{"formula": "tetragonal Rb2KNpF8", "sg": "No. 119", "xc": "r²SCAN", "unit cell volume [Å³]": 442.3, "number of formula units Z": 2}
{"formula": "monoclinic CsCdClBr2", "sg": "No. 11", "xc": "MACE-MPA-0 (machine-learned potential)", "unit cell volume [Å³]": 380.7, "number of formula units Z": 2, "volume per atom [Å³]": 38.07}
{"formula": "K2Ti2O5", "sg": "C2/m", "xc": "MACE-MPA-0 (machine-learned potential)", "cell volume [Å³]": 293.3, "number of formula units Z": 2}
{"formula": "BaPbTiO4", "sg": "I4mm", "xc": "GGA-PBEsol", "cell volume V [Å³]": 205.0, "number of formula units Z": 2}
{"formula": "Ca2AuAs", "sg": "Fm-3m", "xc": "LDA", "volume of the conventional unit cell (Z = 4) [Å³]": 351.5}
{"formula": "trigonal ScGa2Al3N6", "sg": "No. 156", "xc": "GGA-PBEsol", "unit cell volume (Z = 1) [Å³]": 136.6}
{"formula": "tetragonal gold monofluoride", "sg": "No. 139", "xc": "rVV10", "cell volume [Å³]": 131.5, "number of atoms in the cell": 8}
{"formula": "tetragonal NaTbMo2O8", "sg": "No. 82", "xc": "r²SCAN", "unit cell volume (Z = 2) [Å³]": 303.8}
{"formula": "monoclinic Cs2RbGe2Cl7", "sg": "No. 12", "xc": "r2SCAN+rVV10", "volume of the conventional unit cell [Å³]": 761.5, "number of formula units Z": 2}
{"formula": "NaCl-type magnesium selenide", "xc": "vdW-DF-cx", "volume of the conventional unit cell (8 atoms) [Å³]": 167.9, "volume per atom [Å³]": 20.99}
{"formula": "monoclinic GaAlS2Se", "sg": "No. 8", "xc": "r²SCAN", "conventional cell volume (Z = 2) [Å³]": 230.6}
{"formula": "Heusler Ru2HfSn", "xc": "GGA-PBEsol", "conventional cell volume [Å³]": 258.0, "number of formula units Z": 4, "volume per atom [Å³]": 16.12}
{"formula": "orthorhombic HfZrB4", "sg": "No. 47", "xc": "r²SCAN", "cell volume V (6 atoms) [Å³]": 60.43}
{"formula": "triclinic HgGaAlS3Se", "sg": "No. 1", "xc": "SevenNet-l3i5+D3(BJ) (machine-learned potential)", "volume of the conventional unit cell (7 atoms) [Å³]": 161.1}
{"formula": "hexagonal Sc3Ru2PdSn3", "sg": "No. 189", "xc": "r²SCAN", "unit cell volume (Z = 1) [Å³]": 169.4}
{"formula": "trigonal Bi2Te2ICl", "sg": "No. 156", "xc": "rev-vdW-DF2", "cell volume V [Å³]": 427.1, "number of formula units Z": 2}
{"formula": "monoclinic Zn2Ga2Sn2Sb5P", "sg": "No. 5", "xc": "HSE", "conventional cell volume [Å³]": 701.1, "number of formula units Z": 2}
{"formula": "cubic titanium monoantimonide", "sg": "No. 225", "xc": "PET-OMAD-S (machine-learned potential)", "conventional cell volume [Å³]": 167.9, "number of formula units Z": 4, "volume per atom [Å³]": 20.99}
{"formula": "Rb3Na2Ni2F12", "sg": "Cm", "xc": "r2SCAN+U", "volume of the conventional unit cell [Å³]": 568.5, "number of formula units Z": 2}
{"formula": "orthorhombic CaPdPb", "sg": "No. 62", "xc": "r²SCAN", "volume of the unit cell [Å³]": 285.6, "number of formula units Z": 4}
{"formula": "monoclinic PdAuSn6Bi2", "sg": "No. 3", "xc": "r²SCAN", "conventional cell volume [Å³]": 258.8, "number of atoms in the cell": 10, "volume per atom [Å³]": 25.88}
{"formula": "orthorhombic lead zirconate titanate 50/50", "sg": "No. 38", "xc": "GGA-PBE", "volume of the unit cell [Å³]": 287.1, "number of atoms in the cell": 20}
{"formula": "tetragonal Ti3Ga2", "sg": "No. 127", "xc": "GGA-PBEsol", "conventional cell volume (10 atoms) [Å³]": 159.9}
{"formula": "orthorhombic Mg8SeTe7", "sg": "No. 42", "xc": "r²SCAN", "unit cell volume [Å³]": 2090, "number of formula units Z": 4, "volume per atom [Å³]": 32.66}
{"formula": "tetragonal CaZn2Ga2", "sg": "No. 139", "xc": "r²SCAN", "conventional cell volume (10 atoms) [Å³]": 188.0, "volume per atom [Å³]": 18.80}
{"formula": "rhombohedral Mg3Nb2", "sg": "No. 166", "xc": "TM", "unit cell volume (hexagonal axes, 15 atoms) [Å³]": 291.7, "volume per atom [Å³]": 19.44}
{"formula": "PbMo6S8", "sg": "R-3", "xc": "r²SCAN", "cell volume V (hexagonal axes, Z = 3) [Å³]": 864.0}
{"formula": "tetragonal Y2Sb4O8BrCl", "sg": "No. 139", "xc": "GGA-PBEsol", "volume of the unit cell [Å³]": 495.8, "number of formula units Z": 2}
{"formula": "half-Heusler ScNiSb", "sg": "No. 216", "xc": "r²SCAN", "volume of the conventional unit cell (12 atoms) [Å³]": 225.2}
{"formula": "cadmium germanium diphosphide chalcopyrite", "xc": "LDA", "unit cell volume (16 atoms) [Å³]": 344.9}
{"formula": "triclinic Sr23Ni24VO72", "sg": "No. 1", "xc": "r2SCAN+U", "volume of the unit cell (120 atoms) [Å³]": 1452}
{"formula": "Zr3TiSe8", "sg": "Amm2", "xc": "GGA-PBE", "cell volume V [Å³]": 706.8, "number of atoms in the cell": 24}